DFT results

baddeleyite-type TaNO | LDA | unit cell volume: 124.4 Å³ | number of formula units Z: 4
rhodium tin arsenide RhSnAs (space group P2_1/c, #14) | r2SCAN | unit cell volume: 240.2 Å³ | number of atoms in the cell: 12
NaLiCdI4 (space group P2/m) | r2SCAN+D3(BJ)-ATM | volume of the conventional unit cell (7 atoms): 232.2 Å³
sodium cesium niobium oxide Na2CsNbO4 (space group I-42m, #121) | r2SCAN | volume of the conventional unit cell: 286.6 Å³ | number of formula units Z: 2
intermetallic YNi3Ga2 (space group Cmmm, #65) | PBEsol | unit-cell volume: 172.1 Å³ | number of atoms in the cell: 12 | volume per atom: 14.34 Å³
MoAu4 (space group I4/mmm) | r2SCAN | conventional cell volume: 170.0 Å³ | number of atoms in the cell: 10
Sc4PS3 (space group Pm-3m, #221) | r2SCAN | cell volume V (Z = 1): 143.4 Å³
potassium sodium bismuth oxide KNa2BiO4 (space group P2/c, #13) | r2SCAN+rVV10 | unit cell volume (Z = 2): 223.8 Å³ | volume per atom: 13.99 Å³
Co2Ca2SiC (space group Immm, #71) | r2SCAN | unit cell volume: 202.4 Å³ | number of formula units Z: 2
TaAlSiO6 (space group P4_2nm, #102) | HSE06 | volume of the unit cell: 169.0 Å³ | number of atoms in the cell: 18
ideal beta-cristobalite GeO2 | rigid-ion Morse (force field) | unit cell volume: 499.2 Å³ | number of atoms in the cell: 24
gallium zirconium niobium oxide GaZr2NbO8 (space group I-42m, #121) | r2SCAN | unit-cell volume: 256.3 Å³ | number of atoms in the cell: 24